DFT results

KNaZn2Sb2 (space group P-3m1) by GGA-PBEsol => lowest q = 0 optical phonon frequency ν_opt (minus sign if imaginary) 36.90 cm-1